Computed values

According to DFT (PBEsol), Ag3TiRh4 [P4/mmm] has a unit cell volume of 118.4 Å³ and a number of formula units Z of 1. At the r2SCAN+rVV10 level, As2Se2S [C2/m] shows a conventional cell volume (20 atoms) of 475.0 Å³. At the r2SCAN+U level, Li2PuMo2O10 [P-1] shows a unit cell volume (Z = 1) of 226.1 Å³ and a volume per atom of 15.07 Å³. At the r2SCAN+rVV10 level, Ta2RuCo2Ni3 [Amm2] shows a cell volume (16 atoms) of 197.4 Å³. At the PET-OMat-S (machine-learned potential) level, Co2AsPS2 [Pm] shows a unit cell volume of 85.77 Å³, a number of formula units Z of 1 and a volume per atom of 14.29 Å³. At the hybrid DFT (HSE06) level, Zr2B [C2/m] shows a unit-cell volume (12 atoms) of 202.5 Å³. According to PW91, LiHg2Si2 [P4/mbm] has a cell volume (Z = 2) of 200.3 Å³. At the DFT (r2SCAN) level, BaAgInSn2 [I4mm] shows a unit cell volume of 287.1 Å³ and a number of formula units Z of 2. At the HSEsol level, BiMn2O5 [Pbam] shows a unit cell volume of 360.0 Å³ and a number of formula units Z of 4. At the DFT (r2SCAN) level, cubic Laves phase CaPt2 shows a cell volume V of 449.5 Å³ and a number of formula units Z of 8. According to DFT (r2SCAN), Sr3AgPd2Zn3Ga3 [Cm] has a unit-cell volume of 555.0 Å³, a number of atoms in the cell of 24 and a volume per atom of 23.13 Å³. According to OFR2, SrZnPtO4 [P2/m] has a cell volume of 96.28 Å³ and a number of atoms in the cell of 7.